DFT results

r²SCAN+U predicts that HfVI6 in P-31m has a total magnetic moment of 0.00 μB per formula unit.
r2SCAN gives GeS2 in Fd-3m a total magnetic moment of 0.00 μB per formula unit.
r²SCAN+rVV10 gives Li3TlTiSe4 in P-43m a total magnetic moment of 0.00 μB per formula unit.
r²SCAN+U gives Tl3MnO3 in P-1 a total magnetic moment of 0.00 μB per formula unit.
r²SCAN+rVV10 gives BiNi3O6 in Cmcm (remark: the magnetic order is undecided) a total magnetic moment of 3.0 μB per formula unit.
PBE predicts that AlSnO2N in Cc has a total magnetic moment of 0.00 μB per formula unit.
HSE06 gives Zr3Mn3Ge2Si in P-62m a total magnetic moment of 8.48 μB per formula unit.
rVV10 predicts that VMoO5 in P4/n (remark: other calculations of this phase find no net moment) has a total magnetic moment of 0.99 μB per formula unit.
r²SCAN+rVV10 predicts that CdZn2O3 in Imm2 has a total magnetic moment of 0.00 μB per formula unit.
r²SCAN+U gives Cr8WMo7F48 in R-3 (remark: the magnetic order is undecided) a total magnetic moment of 0.00 μB per formula unit.
r2SCAN predicts that Nb6BiSb in F4132 has a total magnetic moment of 0.00 μB per formula unit.
r2SCAN predicts that Ta4V5Cr3 in P-6m2 has a total magnetic moment of 0.00 μB per formula unit.
r2SCAN gives MnZr3N5 in Cm a total magnetic moment of 0.00 μB per formula unit.
PBE predicts that Sc3CoGe3 in Pnma has a total magnetic moment of 0.00 μB per formula unit.
r²SCAN+rVV10 predicts that GeRu2O7 in Fmmm has a total magnetic moment of 0.00 μB per formula unit.
r2SCAN gives KBi2CuS4 in P21/m a total magnetic moment of 0.00 μB per formula unit.
PBEsol+SOC gives Fe2Ni2Al in R-3m (remark: another spin order may be lower) a total magnetic moment of 5.73 μB per formula unit.
r2SCAN predicts that EuO(OH) in R-3m has a total magnetic moment of 6.0 μB per formula unit.
AM05 gives TiAg2 in Cmcm (remark: not the ground state) a total magnetic moment of 0.46 μB per formula unit.
AM05+U gives YbGd2In3 in P-3m1 (remark: 4f moments left out; another spin order may be lower) a total magnetic moment of 14.67 μB per formula unit.
LAK gives Zr3Al in Pm-3m (remark: in its own antiferromagnetic order) a total magnetic moment of 0.00 μB per formula unit.
PBEsol gives CrPd in P4/mmm a total magnetic moment of 0.00 μB per formula unit.
PBEsol predicts that Fe3Co2 in R-3m has a total magnetic moment of 11.25 μB per formula unit.
rev-vdW-DF2 gives MnNi2 in I4/mmm (remark: not the ground state; doubtful) a total magnetic moment of 0.90 μB per formula unit.
r²SCAN+rVV10 predicts that La3Cr2N6 in I4/mmm has a total magnetic moment of 0.00 μB per formula unit.
r²SCAN+rVV10 predicts that NaMgN in P4/nmm has a total magnetic moment of 0.00 μB per formula unit.
r2SCAN gives Ti6InSb in Pm-3 a total magnetic moment of 7.0 μB per formula unit.
r2SCAN gives VNi20Al2B6 in Fm-3m a total magnetic moment of 0.00 μB per formula unit.
r²SCAN+rVV10 gives Li4Zn2AlSbS8 in C2 a total magnetic moment of 0.00 μB per formula unit.
PBEsol+SOC predicts that MnFe2In in Fm-3m (remark: another spin order may be lower) has a total magnetic moment of 2.06 μB per formula unit.
r2SCAN predicts that Zr3Si in P42/n has a total magnetic moment of 0.00 μB per formula unit.
r2SCAN gives Li2Mg2AuCd5 in R-3m a total magnetic moment of 0.00 μB per formula unit.